DFT results

Crystal; Symmetry; Method; Root mean square Fermi velocity [10⁵ m/s]; a-axis plasma frequency [eV]; Plasma frequency for light polarized along b [eV]; c-axis plasma energy ħω_p [eV]
cubic ScGa; No. 221; DFT-r2SCAN; 5.10; 3.82; 3.82; 3.82